First-principles data

[PET-OMat-S (machine-learned potential)] Re₄Fe₂PtPd₃ [P4mm]: cell volume = 144.8 Å³, number of atoms in the cell = 10
[DFT (PBEsol)] Mg₂HgZn₂S₅ [R3m]: cell volume (hexagonal axes) = 651.1 Å³, number of formula units Z = 3, volume per atom = 21.70 Å³
[r2SCAN+D3(BJ)-ATM] Ba₂LuWO₆ [C2/m]: cell volume = 286.7 Å³, number of atoms in the cell = 20
[DFT (LDA)] AuGaS₂ [P6̄m2]: cell volume (Z = 3) = 251.7 Å³